Calculated properties

LuZrN2 in R-3m; MACE-MPA-0 (machine-learned potential); volume of the conventional unit cell (hexagonal axes): 151.2 Å³; number of formula units Z: 3; volume per atom: 12.60 Å³
tetragonal Ni12AlP3 in No. 123; PET-MAD-S 1.6 (machine-learned potential); volume of the conventional unit cell (16 atoms): 166.3 Å³
orthorhombic CoCuAl2 in No. 67; HSEsol+SOC; volume of the conventional unit cell: 189.7 Å³; number of atoms in the cell: 16
monoclinic Rb2NaTlBr4 in No. 10; r²SCAN+rVV10; volume of the conventional unit cell: 284.0 Å³; number of formula units Z: 1